Calculated properties

When Mg on Ga's site in Sc3GaO6 (space group R-3) (site 3b at 0 0 0.5) is calculated with HSE06 (remark: further charges may be stable), the donor level (0/1+) above E_v is 0.52 eV, the donor level (0/1+) below E_c is 5.74 eV, the acceptor level (1-/0) above E_v is 0.58 eV and the acceptor level (1-/0) below E_c is 5.68 eV.

When InAlTe3 (space group Cc) is calculated with r2SCAN and r2SCAN+rVV10 (remark: signs depend on the cell's orientation), the linear electrooptic coefficient r33 (electronic only) is 10.9 pm/V, the linear electrooptic coefficient r11 (electronic only) is -5.36 pm/V, the linear electrooptic coefficient r62 (electronic only) is 3.65 pm/V, the linear electrooptic coefficient r21 (electronic only) is 3.66 pm/V, the linear electrooptic coefficient r23 (electronic only) is -2.88 pm/V and the linear electrooptic coefficient r42 (electronic only) is -2.61 pm/V.